{"formula": "cubic Ca3MgN", "sg": "Pm-3m, #221", "case": "on the lattice of Sr3MgN", "xc": "HSE12+SOC", "near-Fermi-level density of states (DOS, window half-width ≈ 0.2 eV) [states/eV per atom]": 0.439}
{"formula": "1T-PtSe2", "sg": "P-3m1, #164", "case": "+3.38% shear strain between [1-100] and [11-20]", "xc": "rev-vdW-DF2", "near-Fermi-level density of states (DOS, window half-width ≈ 0.2 eV) [states/eV per atom]": 0.282, "Fermi velocity averaged over the Fermi surface [10⁵ m/s]": 4.337, "elastic strain energy [meV/atom]": 4.293, "stress in shear [GPa]": 1.984}
{"formula": "tetragonal ordered Zr2In0.5Ga0.5", "sg": "I422, #97", "xc": "TM", "near-Fermi-level density of states (DOS, window half-width ≈ 0.2 eV) [states/eV per atom]": 1.022}
{"formula": "LaNiPtGa", "sg": "R3m", "xc": "HSE06", "near-Fermi-level density of states (DOS, window half-width ≈ 0.2 eV) [states/eV per atom]": 0.485}
{"formula": "tetragonal Ta2Nb", "sg": "I4/mmm, #139", "xc": "WC", "near-Fermi-level density of states (DOS, window half-width ≈ 0.2 eV) [states/eV per atom]": 1.350, "Fermi velocity averaged over the Fermi surface [10⁵ m/s]": 5.054}
{"formula": "tetragonal Ta3B2", "sg": "P4/mbm, #127", "case": "-4.5% biaxial strain in the (110) plane, other dimensions held", "xc": "GGA-PBEsol", "near-Fermi-level density of states (DOS, window half-width ≈ 0.2 eV) [states/eV per atom]": 0.251, "elastic strain energy [meV/atom]": 117.0, "mean in-plane stress (negative in compression) [GPa]": -37.28}
{"formula": "Na6MgSn2", "sg": "C2/m", "case": "(010) surface, 10.9 Å film", "xc": "r²SCAN", "near-Fermi-level density of states (DOS, window half-width ≈ 0.2 eV) [states/eV per atom]": 0.165}
{"formula": "tetragonal Mn3Co4Pb", "sg": "P4/mmm, #123", "xc": "WC", "near-Fermi-level density of states (DOS, window half-width ≈ 0.2 eV) [states/eV per atom]": 0.811, "degree of spin polarisation around EF [%]": 74.05, "maximum atom-resolved spin moment [Bohr magnetons]": 3.201}
{"formula": "tetragonal Rh2CuSi2", "sg": "P4/mbm, #127", "xc": "r²SCAN", "near-Fermi-level density of states (DOS, window half-width ≈ 0.2 eV) [states/eV per atom]": 0.203}
{"formula": "hexagonal VC", "sg": "P6_3/mmc, #194", "case": "started as NiAs type", "xc": "GGA-PBEsol", "near-Fermi-level density of states (DOS, window half-width ≈ 0.2 eV) [states/eV per atom]": 0.773, "Fermi velocity averaged over the Fermi surface [10⁵ m/s]": 2.711, "energy relative to the Cmcm phase [meV/atom]": -168.6}
{"formula": "hexagonal PtGe", "sg": "P-6m2, #187", "xc": "LDA+SOC", "near-Fermi-level density of states (DOS, window half-width ≈ 0.2 eV) [states/eV per atom]": 0.214, "Fermi velocity averaged over the Fermi surface [10⁵ m/s]": 4.450}
{"formula": "NbRh3", "sg": "Pm-3m", "xc": "MS2", "near-Fermi-level density of states (DOS, window half-width ≈ 0.2 eV) [states/eV per atom]": 0.465, "Fermi velocity averaged over the Fermi surface [10⁵ m/s]": 5.747}